Simulation summary

Within DFT-PBEsol, Ca$_2$Zn$_2$GeSn [P$\bar{6}$m2] is found to have a unit cell volume of 133.5 Å³ and a number of formula units Z of 1.
ScInO3 [R32] was studied in DFT-PBEsol, where its volume of the unit cell (hexagonal axes) equals 366.4 Å³ and its number of atoms in the cell equals 30.
Within rev-vdW-DF2, W3VS8 [P-6m2] is found to have a cell volume (Z = 1) of 212.8 Å³ and a volume per atom of 17.74 Å³.
RuNiSi4 [P4/mmm] was studied in r²SCAN+rVV10, where its unit cell volume (6 atoms) equals 82.72 Å³.
Na$_4$Ag$_2$S$_3$ [C2] was studied in DFT-r2SCAN, where its volume of the conventional unit cell equals 829.8 Å³ and its number of atoms in the cell equals 36.
Within DFT (LDA), LaYO$_2$Te [I4mm] is found to have a cell volume of 195.8 Å³, a number of atoms in the cell of 10 and a volume per atom of 19.58 Å³.
cubic Rb2KScI6 [Fm-3m] was studied in r²SCAN+rVV10, where its volume of the unit cell equals 1824 Å³ and its number of formula units Z equals 4.
La$_3$Bi$_2$S [Immm] was studied in DFT-r2SCAN, where its cell volume equals 397.4 Å³ and its number of atoms in the cell equals 12.
HfZr3Ge2N2 [P3m1] was studied in DFT-r2SCAN, where its unit cell volume (8 atoms) equals 125.5 Å³ and its volume per atom equals 15.69 Å³.
Within HSE03, YPd2Mg3 [P6/mmm] is found to have a cell volume V of 120.9 Å³, a number of atoms in the cell of 6 and a volume per atom of 20.15 Å³.
Within MACE-MPA-0 (machine-learned potential), NaLiCu$_2$TiSe$_4$ [P$\bar{4}$2m] is found to have a volume of the conventional unit cell of 218.9 Å³ and a number of atoms in the cell of 9.
In$_4$Se$_3$S [Pm$\bar{3}$m] was studied in DFT-PBEsol, where its cell volume equals 191.4 Å³ and its number of formula units Z equals 1.